Computed values

formula, space group, case, method, remark, result
cubic Pt₂In₂O₇, "Fd3̄m, no. 227", -, DFT (r2SCAN), -, static relative permittivity 13.1
Ga2GeSe, I-42d, at 600 K, DFT (r2SCAN), -, "κL along a 4.5 W/(m·K); κL,b 4.5 W/(m·K); lattice thermal conductivity κl in the c direction 4.5 W/(m·K)"
cubic Lu₆MgSnO₁₂, "Pa3̄, no. 205", non-spin-polarized, hybrid DFT (HSE06), -, crystal density 8.50 g/cm^3
CdMoTeO6, P-421m, "N on O's site, site 4e at 0.28 0.78 0.79", hybrid DFT (HSE06), further charges may be stable, trap level Et − Ev (-1/+3) 1.51 eV; trap depth Ec − Et (-1/+3) 2.82 eV
"Y-for-Pt substitution at the PtSi/Si interface, PtSi(110) ∥ Si(111)", -, 1.3 x 10^14 cm^-2, DFT (r2SCAN), another sort of site lies lower; a lone dopant may differ; an idealized interface; this method failed its lab check, energy of segregation to the interface from within PtSi -1.70 eV; n-SBH shift relative to the undoped interface -0.14 eV
Ra3MnNb2O9, P-3m1, -, r2SCAN + SOC, -, magnetic anisotropy constant K 0.0072 MJ/m³; magnetic anisotropy energy (MAE) 0.0098 meV per magnetic atom
KAg3TeSe, P-1, "wavelength: 780, thickness: 2000, diameter: 20, bias: 3, gap: HSE06, bands: semilocal", AMSET (on r2SCAN's bands), -, electron mobility (μe) in the PD 123.5 cm²/(V s); hole mobility in the photodiode 12.7 cm²/(V s)
CaRh2, Fd-3m, -, DFT (r2SCAN), -, crystal density 7.74 g/cm^3; cohesive energy per atom 4.76 eV/atom; density of states at the Fermi level 0.84 per eV per atom